[LAK] Ba2Mg6SiGe2 [No. 38]: unit cell volume = 583.4 Å³, number of atoms in the cell = 22, volume per atom = 26.52 Å³
[HSE06 hybrid DFT] FrRbMnF6 [F-43m]: unit cell volume (Z = 4) = 732.6 Å³, volume per atom = 20.35 Å³
[MS2] NbC [Pm-3m]: unit cell volume = 84.29 Å³, number of atoms in the cell = 6, volume per atom = 14.05 Å³
[r²SCANh] Ag16InB15O32 [No. 1]: unit cell volume = 887.0 Å³, number of atoms in the cell = 64, volume per atom = 13.86 Å³
[r2SCAN meta-GGA] Ni4ZnSb [No. 12]: unit cell volume = 148.5 Å³, number of formula units Z = 2
[r2SCAN meta-GGA] Ti6Sn2B [No. 189]: unit cell volume (9 atoms) = 151.3 Å³
[WC] MnFe [No. 12]: unit cell volume (Z = 4) = 80.85 Å³, volume per atom = 10.11 Å³
[DFT-LDA] alpha-tungsten: unit cell volume (2 atoms) = 30.85 Å³, volume per atom = 15.43 Å³
[MACE-MPA-0 (machine-learned potential)] Sc5N4P [No. 166]: unit cell volume (hexagonal axes, 30 atoms) = 380.9 Å³
[DFT-LDA] Sn2TiS6 [No. 162]: unit cell volume (Z = 1) = 184.2 Å³, volume per atom = 20.47 Å³
[optB88-vdW] Sr2LaNbO6 [No. 225]: unit cell volume (40 atoms) = 646.5 Å³
[DFT (PBEsol)] PdRu6Sn4 [No. 156]: unit cell volume (11 atoms) = 181.8 Å³, volume per atom = 16.53 Å³
[DFT (PBEsol)] TiAg20Au15 [No. 25]: unit cell volume = 603.0 Å³, number of formula units Z = 1
[DFT (PBEsol)] ordered Rb0.5K1.5O [No. 115]: unit cell volume = 133.8 Å³, number of atoms in the cell = 6
[DFT-LDA] CsRb3Na4Se2Te2 [I4mm]: unit cell volume = 773.4 Å³, number of formula units Z = 2
[HSEsol] K2LiAs [No. 160]: unit cell volume (hexagonal axes, Z = 3) = 351.3 Å³, volume per atom = 29.27 Å³